With r²SCAN+rVV10, we obtain for NaZnPSe4 (I-4, no. 82) an energy above hull of 55 meV/atom, a cohesive energy of 3.02 eV/atom and a density of 3.83 g/cm³. Calculations on Sc(BH4)3 (Fm-3c, no. 226) with DFT (r2SCAN) yield a calculated band gap of 3.97 eV. Calculations on Ba6Mn5O16 (Cmce, no. 64) with hybrid DFT (HSE06) yield a calculated band gap of 3.71 eV. With DFT (r2SCAN), we obtain for Ca2Rh3Zn (R-3m, no. 166) an elastic constant (C11) of 186 GPa, an elastic constant (C12) of 96.7 GPa, an elastic constant (C13) of 69.7 GPa, an elastic constant (C33) of 195 GPa, an elastic constant (C44) of 35.9 GPa and an elastic constant (C14) of 7.4 GPa.